Computed values

- Nb2TiN3 (space group #187): PBEsol frequency of the lowest Γ-point optical mode (negative values denote imaginary frequencies) 166.4 1/cm, phonon-limited basal-plane resistivity at 300 K 24.94 uOhm cm, electron-phonon coupling constant λ 0.266, mean free path of electrons at 300 K 7.570 nm